DFT results

DFT-HSE06 predicts that the pyrite-type ZnSe$_2$ (110) surface (Se termination above Zn$_2$Se$_2$, from the bulk band edges) has a surface ionisation energy of 5.51 eV.
DFT-r2SCAN gives the (01-12) surface of ReBr3 [R-3m] a surface ionisation energy of 6.08 eV.
DFT-HSE06 predicts that the (001) surface of C10H8CoN2S2 [C2/c] (ending in H (out of CHS) over H, C, CS (out of CHS) and C, from the bulk band edges) has a surface ionisation energy of 5.75 eV.
PBEsol+D3(BJ) predicts that the (111) facet of cubic diamond (C) (10.3 Å film with H-terminated surfaces) has a surface ionisation energy of 3.44 eV.
DFT-HSE06 predicts that the (100) surface of Cu2ZnSnSe2S2 [Fmm2] (ending in ZnSnSe2 over Cu2S2, from the bulk band edges) has a surface ionisation energy of 5.68 eV.
r2SCAN+rVV10 predicts that the ordered Mg$_{0.5}$Cd$_{0.25}$Zn$_{0.25}$S (102) surface [No. 121] has a surface ionisation energy of 6.55 eV.
DFT-r2SCAN predicts that the (100) surface of CaLaFe2O6 [Pmn21] (ending in CaLaO2 over 2 O, from the bulk band edges) has a surface ionisation energy of 3.03 eV.
r2SCAN+rVV10 gives the AlNb$_4$Te$_4$Se$_4$ (100) surface [No. 216] (Te$_2$Se termination above Se, from the bulk band edges) a surface ionisation energy of 5.34 eV.